First-principles data

crystal; space group; system; functional; remark; result
Cs2H2SSe; P-1; 1.5 GPa; HSE06; -; "strong-absorption edge at α = 10 × 10⁴ cm⁻¹ 5.030 eV; reflectance R at λ = 589 nm 9.521 %; optical constant n at 589 nm 1.893; absorption index k at 589 nm 0.000; optical constant n at 193 nm 2.300; absorption index k at 193 nm 0.807"
SrLa2S2H4; I4/mmm; on the lattice of SrAc2S2H4; PBEsol+D3(BJ)+SOC; without LO-TO splitting; ω_max(Γ) 1015 cm-1
Sr2AuSi; Amm2; -; r2SCAN; -; "minimum gold–silicon bond distance d_min 2.51 Å; minimum strontium–silicon bond distance d_min 3.18 Å; minimum strontium–gold bond distance d_min 3.19 Å"
Cu2SnSTe2; Cmc2_1; -; HSE06; -; ΔEf -0.3 eV atom⁻¹
TiVN2; P4/mmm; -; r2SCAN; -; "elastic shear modulus 197 GPa; E-modulus 479 GPa; Poisson's ratio 0.22; density 5.67 g/cc; K 283 GPa; universal anisotropy 0.15"
amorphous Ge19S81; -; -; HSE06; a learned potential made the glass; calculated Eg (without band tails) 3.298 eV
zircon-type ZrSiO4; -; defect pair of a H interstitial defect and an O vacancy defect; r2SCAN; the atom fills the vacancy; "metastable (1+/2+) thermodynamic transition level above the valence band edge -0.20 eV; metastable (0/1+) thermodynamic transition level above the valence band edge 4.64 eV"
YAg on InAs(001); -; -; r2SCAN with HSE06 band edges; this method failed its lab check; "barrier height ΦBn -0.59 eV; barrier height ΦBp 0.84 eV"
Ba2TmNbO6; Fm-3m; O vacancy, in the growth that favours it most; r2SCAN with HSE06 band edges; further charges may be stable; "ΔEf(q = +2) with the Fermi energy at the VBM -5.98 eV; ΔEf(q = +1) with the Fermi energy at the VBM -2.62 eV; ΔEf(q = 0) with the Fermi energy at the VBM 1.52 eV"
ScTi5Co6; Immm; -; PET-OMat-S (machine-learned potential); -; minimum optical phonon frequency ω_min at the Γ point (imaginary modes negative) 112.4 cm-1
Co4Rh3; I4/mmm; -; r2SCAN; -; "Js 1.40 T; spin polarisation at the Fermi level -58 %"
Ni2ZnP2; C2/m; -; r2SCAN; -; average interband ε₂ between 800 and 2500 nm 17